DFT results

1. Li2PO2N [Cmc21]: HSE06 cell volume V 228.5 Å³, number of formula units Z 4, volume per atom 9.520 Å³
2. Al3As2P [Imm2]: WC cell volume V 269.2 Å³, number of atoms in the cell 12
3. InScAl2N4 [I-4]: PET-MAD-S 1.6 (machine-learned potential) cell volume V 200.6 Å³, number of atoms in the cell 16
4. CeNi2Pt3 [P6/mmm]: PBE cell volume V 100.8 Å³, number of atoms in the cell 6, volume per atom 16.80 Å³
5. IrPdSi2 [Pmc21]: HSE06 cell volume V (Z = 2) 114.9 Å³
6. VNbMoP3 [R3]: LDA cell volume V (hexagonal axes) 254.4 Å³, number of formula units Z 3
7. Ca2Au2AsP [P3m1]: PBEsol cell volume V 126.1 Å³, number of atoms in the cell 6
8. Ag2GaCrF8 [Cmmm]: r2SCAN+U cell volume V (Z = 2) 338.6 Å³, volume per atom 14.11 Å³